crystal, symmetry, theory, calculated bandgap [eV]
triclinic Sr2FeRuO6, "P1, No. 1", hybrid DFT (HSE06), 2.36
monoclinic Mg3LuSc2N3O3, "C2/m, No. 12", HLE17, 1.54